At the r²SCANh level, Zn14AgTlS16 (space group No. 115) shows a unit cell volume of 648.6 Å³ and a number of formula units Z of 1.